{"formula": "AlGa5Y", "sg": "No. 123", "xc": "DFT (r2SCAN)", "number of 4d electrons per yttrium atom in filled states": 2.4, "band center ε_4d − EF of occupied Y states [eV]": -3.11, "number of 4s electrons per gallium atom in filled states": 1.2, "band center ε_4s − EF of occupied Ga states [eV]": -6.00, "number of 4p electrons per gallium atom in filled states": 1.9, "band center ε_4p − EF of occupied Ga states [eV]": -3.58}
{"formula": "AuCdRbSe2", "sg": "No. 67", "xc": "r²SCAN+rVV10", "number of 4p electrons per selenium atom in filled states": 5.0, "band center ε_4p − E_VBM of occupied Se states [eV]": -2.25}
{"formula": "Bi2CdSe4", "sg": "No. 12", "xc": "r²SCAN+rVV10", "number of 6s electrons per bismuth atom in filled states": 2.0, "band center ε_6s − E_VBM of occupied Bi states [eV]": -10.24, "number of 6p electrons per bismuth atom in filled states": 2.3, "number of 4d electrons per cadmium atom in filled states": 10, "band center ε_4d − E_VBM of occupied Cd states [eV]": -8.11, "number of 4p electrons per selenium atom in filled states": 4.7}
{"formula": "MgP2Sn", "sg": "No. 122", "xc": "DFT (r2SCAN)", "number of 5s electrons per tin atom in filled states": 1.2, "band center ε_5s − E_VBM of occupied Sn states [eV]": -7.95, "number of 5p electrons per tin atom in filled states": 2.2, "number of 3p electrons per phosphorus atom in filled states": 4.2, "band center ε_3p − E_VBM of occupied P states [eV]": -2.01}
{"formula": "CuDy3S7Si", "sg": "No. 173", "xc": "DFT (r2SCAN)", "number of 5d electrons per dysprosium atom in filled states": 1.8, "number of 3d electrons per copper atom in filled states": 9.7, "band center ε_3d − E_VBM of occupied Cu states [eV]": -1.81, "number of 3p electrons per silicon atom in filled states": 2.2, "number of 3p electrons per sulfur atom in filled states": 4.7, "band center ε_3p − E_VBM of occupied S states [eV]": -2.82}
{"formula": "Cs2Ni(NO3)4", "sg": "P-1", "xc": "r²SCAN+U", "number of 5p electrons per cesium atom in filled states": 6.0, "band center ε_5p − E_VBM of occupied Cs states [eV]": -6.10, "number of 3d electrons per nickel atom in filled states": 8.2, "band center ε_3d − E_VBM of occupied Ni states [eV]": -2.72, "number of 2p electrons per nitrogen atom in filled states": 1.8, "band center ε_2p − E_VBM of occupied N states [eV]": -8.08}
{"formula": "C2La2Te", "sg": "No. 15", "xc": "DFT (r2SCAN)", "number of 5s electrons per tellurium atom in filled states": 1.6, "band center ε_5s − EF of occupied Te states [eV]": -11.36, "number of 5p electrons per tellurium atom in filled states": 4.5, "band center ε_5p − EF of occupied Te states [eV]": -2.96}
{"formula": "La2RuZn16", "sg": "No. 160", "xc": "DFT (r2SCAN)", "number of 3d electrons per zinc atom in filled states": 10, "band center ε_3d − EF of occupied Zn states [eV]": -7.54}
{"formula": "O2Te", "sg": "No. 26", "xc": "r²SCAN+rVV10", "number of 5s electrons per tellurium atom in filled states": 1.4, "band center ε_5s − E_VBM of occupied Te states [eV]": -8.26, "number of 5p electrons per tellurium atom in filled states": 1.9, "band center ε_5p − E_VBM of occupied Te states [eV]": -4.46, "number of 2p electrons per oxygen atom in filled states": 5.0, "band center ε_2p − E_VBM of occupied O states [eV]": -2.83}
{"formula": "GeO6SbTl", "sg": "No. 163", "xc": "DFT (r2SCAN)", "number of 2p electrons per oxygen atom in filled states": 5.0, "band center ε_2p − E_VBM of occupied O states [eV]": -2.23}
{"formula": "IrSbY", "sg": "No. 62", "xc": "DFT (r2SCAN)", "number of 5p electrons per antimony atom in filled states": 3.5, "band center ε_5p − EF of occupied Sb states [eV]": -4.06}
{"formula": "Cs2F8Np", "sg": "No. 139", "xc": "r²SCAN+U", "number of 2p electrons per fluorine atom in filled states": 5.4, "band center ε_2p − E_VBM of occupied F states [eV]": -2.23}
{"formula": "As2SnSr2", "sg": "No. 127", "xc": "r²SCAN+rVV10", "number of 4p electrons per arsenic atom in filled states": 4.1, "band center ε_4p − EF of occupied As states [eV]": -3.10}
{"formula": "Ba2Sc2Bi2S", "sg": "I4/mmm", "xc": "r²SCAN+rVV10", "number of 6p electrons per bismuth atom in filled states": 4.5, "band center ε_6p − EF of occupied Bi states [eV]": -2.64, "number of 3p electrons per sulfur atom in filled states": 4.9, "band center ε_3p − EF of occupied S states [eV]": -5.50}
{"formula": "GaMgMn2O6", "sg": "No. 1", "xc": "r²SCAN+U", "number of 3d electrons per manganese atom in filled states": 4.8, "band center ε_3d − EF of occupied Mn states [eV]": -4.66, "number of 4s electrons per gallium atom in filled states": 0.5, "band center ε_4s − EF of occupied Ga states [eV]": -6.93, "number of 4p electrons per gallium atom in filled states": 0.7, "band center ε_4p − EF of occupied Ga states [eV]": -5.17}
{"formula": "AsIn2Pd6", "sg": "No. 189", "xc": "DFT (r2SCAN)", "number of 4s electrons per arsenic atom in filled states": 1.6, "band center ε_4s − EF of occupied As states [eV]": -12.05, "number of 4p electrons per arsenic atom in filled states": 3.4, "band center ε_4p − EF of occupied As states [eV]": -4.94}
{"formula": "C6H8AuN3", "sg": "No. 12", "xc": "r²SCAN+rVV10", "number of 5d electrons per gold atom in filled states": 9.5, "band center ε_5d − E_VBM of occupied Au states [eV]": -3.57, "number of 2p electrons per carbon atom in filled states": 2.8, "band center ε_2p − E_VBM of occupied C states [eV]": -6.17, "number of 2p electrons per nitrogen atom in filled states": 3.2, "band center ε_2p − E_VBM of occupied N states [eV]": -5.52}
{"formula": "Ge2La3Pt4", "sg": "No. 12", "xc": "DFT (r2SCAN)", "number of 4s electrons per germanium atom in filled states": 1.4, "band center ε_4s − EF of occupied Ge states [eV]": -8.89, "number of 4p electrons per germanium atom in filled states": 2.9, "band center ε_4p − EF of occupied Ge states [eV]": -2.90}
{"formula": "Eu2H6Os", "sg": "No. 225", "xc": "DFT (r2SCAN)", "number of 1s electrons per hydrogen atom in filled states": 1.1, "band center ε_1s − E_VBM of occupied H states [eV]": -5.65}
{"formula": "Cr2MoV2", "sg": "No. 166", "xc": "DFT (r2SCAN)", "number of 3d electrons per vanadium atom in filled states": 3.9, "band center ε_3d − EF of occupied V states [eV]": -1.63, "number of 4d electrons per molybdenum atom in filled states": 5.3, "band center ε_4d − EF of occupied Mo states [eV]": -2.57, "number of 3d electrons per chromium atom in filled states": 5.2, "band center ε_3d − EF of occupied Cr states [eV]": -1.77}
{"formula": "Pt6InGa", "sg": "P4/mmm", "xc": "DFT (r2SCAN)", "number of 5d electrons per platinum atom in filled states": 8.9, "band center ε_5d − EF of occupied Pt states [eV]": -3.28, "number of 5s electrons per indium atom in filled states": 1.2, "band center ε_5s − EF of occupied In states [eV]": -6.34, "number of 5p electrons per indium atom in filled states": 2.1, "band center ε_5p − EF of occupied In states [eV]": -4.74}
{"formula": "hexagonal Mg2Ni", "sg": "P6222", "xc": "DFT (r2SCAN)", "number of 3d electrons per nickel atom in filled states": 9.1, "band center ε_3d − EF of occupied Ni states [eV]": -1.54}
{"formula": "Cr2Ni3O24P6V", "sg": "No. 146", "xc": "r²SCAN+U", "number of 3p electrons per phosphorus atom in filled states": 1.0, "band center ε_3p − EF of occupied P states [eV]": -5.67, "number of 2p electrons per oxygen atom in filled states": 5.0, "band center ε_2p − EF of occupied O states [eV]": -3.58}
{"formula": "Cd2Cl6CsIn", "sg": "No. 63", "xc": "r²SCAN+rVV10", "number of 5p electrons per cesium atom in filled states": 6.0, "band center ε_5p − E_VBM of occupied Cs states [eV]": -6.91, "number of 4d electrons per cadmium atom in filled states": 10, "band center ε_4d − E_VBM of occupied Cd states [eV]": -7.80, "number of 5s electrons per indium atom in filled states": 1.9, "band center ε_5s − E_VBM of occupied In states [eV]": -1.77}
{"formula": "Au2Ca3Pt", "sg": "No. 65", "xc": "DFT (r2SCAN)", "number of 5d electrons per platinum atom in filled states": 9.5, "band center ε_5d − EF of occupied Pt states [eV]": -2.85, "number of 5d electrons per gold atom in filled states": 9.9, "band center ε_5d − EF of occupied Au states [eV]": -4.82}
{"formula": "SrZnSnF6", "sg": "P312", "xc": "DFT (r2SCAN)", "number of 2p electrons per fluorine atom in filled states": 5.7, "band center ε_2p − E_VBM of occupied F states [eV]": -3.83}
{"formula": "LaYAlGe", "sg": "Amm2", "xc": "DFT (r2SCAN)", "number of 3p electrons per aluminum atom in filled states": 2.1, "band center ε_3p − EF of occupied Al states [eV]": -2.19, "number of 4s electrons per germanium atom in filled states": 1.3, "band center ε_4s − EF of occupied Ge states [eV]": -8.65, "number of 4p electrons per germanium atom in filled states": 3.1, "band center ε_4p − EF of occupied Ge states [eV]": -2.46}
{"formula": "CuMg3Zn2", "sg": "No. 65", "xc": "DFT (r2SCAN)", "number of 3d electrons per copper atom in filled states": 9.9, "band center ε_3d − EF of occupied Cu states [eV]": -3.24, "number of 3d electrons per zinc atom in filled states": 10, "band center ε_3d − EF of occupied Zn states [eV]": -7.76}
{"formula": "Al2CoCuIr2Zr2", "sg": "No. 115", "xc": "DFT (r2SCAN)", "number of 4d electrons per zirconium atom in filled states": 3.1, "band center ε_4d − EF of occupied Zr states [eV]": -3.09, "number of 3d electrons per cobalt atom in filled states": 7.8, "band center ε_3d − EF of occupied Co states [eV]": -2.28, "number of 5d electrons per iridium atom in filled states": 8.0, "band center ε_5d − EF of occupied Ir states [eV]": -3.24}
{"formula": "Pt2S2Y7", "sg": "No. 44", "xc": "DFT (r2SCAN)", "number of 4d electrons per yttrium atom in filled states": 2.0, "band center ε_4d − EF of occupied Y states [eV]": -2.13, "number of 5d electrons per platinum atom in filled states": 8.9, "band center ε_5d − EF of occupied Pt states [eV]": -3.78, "number of 3p electrons per sulfur atom in filled states": 4.7, "band center ε_3p − EF of occupied S states [eV]": -4.95}
{"formula": "CaNa2Se4U", "sg": "No. 10", "xc": "r²SCAN+rVV10", "number of 6d electrons per uranium atom in filled states": 2.4, "number of 5f electrons per uranium atom in filled states": 2.9, "band center ε_5f − E_VBM of occupied U states [eV]": -0.90, "number of 4p electrons per selenium atom in filled states": 4.9, "band center ε_4p − E_VBM of occupied Se states [eV]": -2.48}
{"formula": "PdPt8Sr3", "sg": "No. 166", "xc": "DFT (r2SCAN)", "number of 4d electrons per palladium atom in filled states": 9.4, "band center ε_4d − EF of occupied Pd states [eV]": -2.88, "number of 5d electrons per platinum atom in filled states": 9.1, "band center ε_5d − EF of occupied Pt states [eV]": -3.12}